First-principles data

We ran r2SCAN+rVV10 on InSiSe$_3$ (#12) and found that its elastic constant C$_{11}$ is 34.1 GPa, its elastic constant C$_{12}$ is 21.9 GPa, its elastic constant C$_{13}$ is 20.6 GPa, its elastic constant C$_{22}$ is 109 GPa, its elastic constant C$_{23}$ is 15.4 GPa and its elastic constant C$_{33}$ is 30.9 GPa.

We ran r2SCAN meta-GGA on NASICON-type KSn$_2$P$_3$O$_{12}$ and found that its elastic constant C$_{15}$ is 1.8 GPa.